DFT results

Crystal & Symmetry & Method & Result & observed \\
\hline
Bi2CdGeO6 & Cc & HSE06 with spin-orbit coupling & band gap with spin-orbit coupling in HSE06 3.73 eV; spin splitting at the valence edge in HSE06 48 meV; Rashba coefficient of the valence edge in HSE06 0.21 eV Å; share of the valence edge's spins on one axis in HSE06 97 %; overall share of the valence edge's spins on one axis in HSE06 97 %; spin splitting at the conduction edge in HSE06 146 meV & - \\
CsLiHfSe$_{3}$ & Cmcm, no. 63 & DFT-r2SCAN & electronic permittivity 6.27 & - \\
face-centered cubic Re & - & DFT-PBEsol & resistivity at 300 K 10.8 μΩ cm & Re (hexagonal, P63/mmc): resistivity = 19.1 μΩ cm (293 K) \\
IrAsP & P2$_{1}$/c, no. 14 & DFT-r2SCAN & volume 16.4 Å³ per atom & - \\
Th3PaO8 & R-3m & DFT-r2SCAN & energy of formation -4.10 eV per atom & - \\
Nd$_{3}$Ta$_{2}$N$_{6}$ & I4/mmm, no. 139 & DFT-PBE & bulk modulus 169 GPa & - \\
otavite (CdCO3) & R-3c & DFT-HSE06 & bulk modulus in HSE06 100 GPa; shear modulus in HSE06 36 GPa; Young's modulus in HSE06 96 GPa & bulk modulus = 97 GPa \\
Lu$_{2}$RhAuSb$_{2}$ & I$\bar{4}$2d, no. 122 & DFT-PBE & density 10.47 g/cm³; energy above competing phases -51 meV/atom; cohesive energy 4.66 eV/atom; states at Fermi level 0.01 per eV per atom & - \\